| Formula | Space group | Method | Result |
|---|---|---|---|
| TiW4B6 | Cmmm | r2SCAN | density of states at the Fermi level with spin-orbit coupling 0.34 per eV per atom; cohesive energy including spin-orbit coupling 7.12 eV per atom |
| VMnIr2 | Pmm2 | r2SCAN | density of states at the Fermi level with spin-orbit coupling 0.66 per eV per atom; cohesive energy including spin-orbit coupling 5.63 eV per atom |
| Zr4C3Sb | P63/mmc | r2SCAN | density of states at the Fermi level with spin-orbit coupling 0.24 per eV per atom |
| Cu6Au2Zn3 | P-1 | r2SCAN | density of states at the Fermi level with spin-orbit coupling 0.34 per eV per atom |
| YbNi2As2 | I4/mmm | r2SCAN | density of states at the Fermi level with spin-orbit coupling 0.81 per eV per atom |
| Mg2Pd9Sn | I4mm | r2SCAN | density of states at the Fermi level with spin-orbit coupling 0.76 per eV per atom |
| MgWPt6 | Fm-3m | r2SCAN | density of states at the Fermi level with spin-orbit coupling 0.64 per eV per atom; cohesive energy including spin-orbit coupling 5.47 eV per atom |
| ScRhPtIn | I-4m2 | r2SCAN | density of states at the Fermi level with spin-orbit coupling 0.26 per eV per atom |
| TaVMo2B4 | Amm2 | r2SCAN | density of states at the Fermi level with spin-orbit coupling 0.44 per eV per atom |
| CaIrZnGe2 | I-4m2 | r2SCAN | density of states at the Fermi level with spin-orbit coupling 0.49 per eV per atom |
| TaRh8 | I4/mmm | r2SCAN | density of states at the Fermi level with spin-orbit coupling 0.97 per eV per atom; cohesive energy including spin-orbit coupling 5.77 eV per atom |
| Sc5GaSn3 | P63/mcm | r2SCAN | density of states at the Fermi level with spin-orbit coupling 0.92 per eV per atom |
| Ag2BiAsSe4 | Imma | r2SCAN | density of states at the Fermi level with spin-orbit coupling 0.02 per eV per atom |
| NiInHfS3 | P-1 | r2SCAN | density of states at the Fermi level with spin-orbit coupling 0.19 per eV per atom |
| Co5Ir | Cmmm | r2SCAN | density of states at the Fermi level with spin-orbit coupling 0.76 per eV per atom; cohesive energy including spin-orbit coupling 4.90 eV per atom |
| ZrAuZn2 | Cmcm | r2SCAN | density of states at the Fermi level with spin-orbit coupling 0.42 per eV per atom |